DFT results

* KAc(SO4)2 (P-1): r2SCAN shifted to the HSE06 gap refractive index at 589 nm for light polarized at 20° to b 1.65, 589 nm refractive index along an indicatrix axis inclined at 12° to a 1.67, refractive index at 589 nm at 26° to the c axis 1.68
* interface between Ta(110) and rock salt-type MgO(001): r2SCAN+rVV10 (remark: this method failed a lab check: a work of adhesion's change between two substrates) work of separation W_sep 0.920 J/m^2, work of adhesion (lesser of the work of separation and twice the metal surface energy) 0.923 J/m^2, contact angle θ 133 °
* cubic AcN3U (Pm-3m, No. 221): r2SCAN electron DOS mass mde 7.0 m_0, conduction band effective density of states Nc at room temperature 4.7e+20 cm^-3, energy distance from the lowest conduction band to the next 0.26 eV, valence-band hole effective mass 0.76 m_0, effective hole mass for density of states calculations 1.5 m_0, 300 K effective density of valence-band states NV 4.8e+19 cm^-3
* tetragonal O8SnZr3 (I-42m, No. 121): r2SCAN principal EFG component Vzz at the Sn site 9.12 ×10²¹ V/m², ηQ(Sn) 0.00
* Zr3MnIr2 (P4/mmm): r2SCAN ρ × λ (worst axis) 92.9 ×10⁻¹⁶ Ω m²
* orthorhombic Al3Cu13 (Amm2, No. 38): r2SCAN ρ × λ (worst axis) 9.64 ×10⁻¹⁶ Ω m²
* CaLa2Mg6 (P6/mmm): r2SCAN ρ × λ (worst axis) 24.7 ×10⁻¹⁶ Ω m²
* trigonal In3Ni2 (P-3m1, No. 164), -0.8% [11-20] uniaxial strain: LDA electronic density of states near the Fermi level (within about 0.2 eV) 0.325 states/eV per atom, total energy per atom referenced to zero strain 0.340 meV atom⁻¹, applied uniaxial stress (σ > 0 for tension) -0.987 GPa